Computed values

Cs2TaI6 [P-3m1] by DFT (r2SCAN) => unit cell volume 395.6 Å³, number of atoms in the cell 9
Cu2Ga3Al3TeS9 [P1] by DFT (r2SCAN) => conventional cell volume 379.4 Å³, number of atoms in the cell 18
La2Pt8Cu2AlGa3 [Pm] by PET-OMat-S (machine-learned potential) => unit cell volume 284.4 Å³, number of formula units Z 1
Mo8BrF47 [I4mm] by HSE06+D3 => volume of the conventional unit cell 2069 Å³, number of formula units Z 2, volume per atom 18.47 Å³
Na2InGaS4 [I-4] by r2SCAN+rVV10 => cell volume 384.2 Å³, number of formula units Z 2, volume per atom 24.01 Å³
Cd4Te2SeS [I-42m] by r2SCAN+rVV10 => cell volume (16 atoms) 487.4 Å³
Tl2Bi2Se5 [P-3m1] by r2SCAN+rVV10 => volume of the conventional unit cell (9 atoms) 252.3 Å³, volume per atom 28.03 Å³
Rb4Li2BiSb [Amm2] by DFT (r2SCAN) => unit cell volume 649.0 Å³, number of formula units Z 2
GaAlAsSb [Pmc2_1] by hybrid DFT (HSE06) => unit cell volume 207.2 Å³, number of formula units Z 2, volume per atom 25.90 Å³
CrB-type PrGa by DFT (r2SCAN) => unit cell volume (Z = 4) 215.8 Å³
In6MoO12 [R-3] by hybrid DFT (HSE06) => cell volume (hexagonal axes) 697.1 Å³, number of atoms in the cell 57
BePbZn2S4 [I-42m] by DFT (r2SCAN) => volume of the conventional unit cell (Z = 2) 332.8 Å³
LaMg2Ni9 [R-3m] by DFT (r2SCAN) => conventional cell volume (hexagonal axes) 482.4 Å³, number of atoms in the cell 36
CdTh4Te3 [Im-3m] by r2SCAN+rVV10 => cell volume V (16 atoms) 451.7 Å³
La2Zn6SiGe [Amm2] by N12 => unit-cell volume (20 atoms) 369.9 Å³
GePH [R3m] by HSE06+D3 => volume of the unit cell (hexagonal axes) 156.5 Å³, number of atoms in the cell 9
Sr3Be3SbAs2H3 [R3] by DFT (PBEsol) => cell volume V (hexagonal axes, Z = 3) 599.1 Å³, volume per atom 16.64 Å³
SrCa4Se3 [I4mm] by DFT (PBEsol) => unit cell volume (16 atoms) 496.8 Å³
MgHg2Zn2Te5 [Imm2] by DFT (r2SCAN) => conventional cell volume (20 atoms) 645.7 Å³, volume per atom 32.28 Å³
Y2In12Sn10PTe23 [Imm2] by r2SCAN+rVV10 => unit cell volume 2931 Å³, number of formula units Z 2
vacancy-ordered double perovskite cesium tellurium bromide [Fm-3m] by vdW-DF2 => cell volume V (36 atoms) 1427 Å³
NdPdCd [P-62m] by DFT (r2SCAN) => cell volume 205.9 Å³, number of atoms in the cell 9, volume per atom 22.88 Å³
BaCa2F6 [P-3m1] by DFT (PBEsol) => cell volume (18 atoms) 277.5 Å³
Zn3As2O8 [P-1] by MACE-MPA-0 (machine-learned potential) => unit cell volume (Z = 1) 168.1 Å³, volume per atom 12.93 Å³